Calculated properties

We ran r2SCAN+DMFT at 600 K with a fixed double counting on Mo2C (P-31m) and found that its magnetic ions' share of the states at the poorer edge of the gap by DMFT, taken as 0 if there is no gap or a wide band sets it is 0.00 %.

When LiFe₆Ge₄ (R-3m) (u: 7.6, double counting: fixed, bands: r2scan, kelvin: 600) is calculated with r2SCAN+DMFT at 600 K with U = 7.6 eV and a fixed double counting, the magnetic ions' share of the states at the poorer edge of the gap by DMFT, taken as 0 if there is no gap or a wide band sets it is 0.00 %.

We ran PBEsol+DMFT at 600 K on Cs3MnI5 (I4/mcm) (double counting: following, kelvin: 600) and found that its magnetic ions' share of the states at the poorer edge of the gap by DMFT, taken as 0 if there is no gap or a wide band sets it is 10 %.

When ScNiP (Pnma) is calculated with PBEsol+DMFT at 600 K with a fixed double counting, the magnetic ions' share of the states at the poorer edge of the gap by DMFT, taken as 0 if there is no gap or a wide band sets it is 0.00 %.

When Fe₇GaAl₄ (P-3m1) is calculated with PBEsol+DMFT at 600 K with a fixed double counting, the magnetic ions' share of the states at the poorer edge of the gap by DMFT, taken as 0 if there is no gap or a wide band sets it is 0.00 % and the mean lasting moment of the Fe atoms by DMFT is 1.31 μB.

We ran r2SCAN+DMFT at 600 K with a fixed double counting on FeGaAl (P4/nmm) (double counting: fixed, bands: r2scan, kelvin: 600) and found that its magnetic ions' share of the states at the poorer edge of the gap by DMFT, taken as 0 if there is no gap or a wide band sets it is 0.00 %.

We ran r2SCAN+DMFT at 600 K on cubic strontium nickelate and found that its magnetic ions' share of the states at the poorer edge of the gap by DMFT, taken as 0 if there is no gap or a wide band sets it is 0.00 %.

We ran PBEsol+DMFT at 600 K with U = 7.7 eV on Sr7Ru2O12 (R32) (u: 7.7, double counting: following, bands: pbesol, kelvin: 600) and found that its magnetic ions' share of the states at the poorer edge of the gap by DMFT, taken as 0 if there is no gap or a wide band sets it is 47 %.

We ran r2SCAN+DMFT at 600 K on CuNiO₃ (R-3) (double counting: following, bands: r2scan, kelvin: 600) and found that its magnetic ions' share of the states at the poorer edge of the gap by DMFT, taken as 0 if there is no gap or a wide band sets it is 26 %.

When NbCrGe (P-62m) (double counting: fixed, bands: pbesol, kelvin: 600) is calculated with PBEsol+DMFT at 600 K with a fixed double counting, the magnetic ions' share of the states at the poorer edge of the gap by DMFT, taken as 0 if there is no gap or a wide band sets it is 0.00 % and the mean lasting moment of the Cr atoms by DMFT is 0.41 μB.

We ran PBEsol+DMFT at 600 K with a fixed double counting on TiRe₃ (P6₃/mmc) and found that its magnetic ions' share of the states at the poorer edge of the gap by DMFT, taken as 0 if there is no gap or a wide band sets it is 0.00 %.

We ran r2SCAN+DMFT at 600 K with a fixed double counting on Fe₂Co₁₃ (I4/mmm) (double counting: fixed, bands: r2scan, kelvin: 600) and found that its magnetic ions' share of the states at the poorer edge of the gap by DMFT, taken as 0 if there is no gap or a wide band sets it is 0.00 % and its mean lasting moment of the Fe atoms by DMFT is 2.32 μB.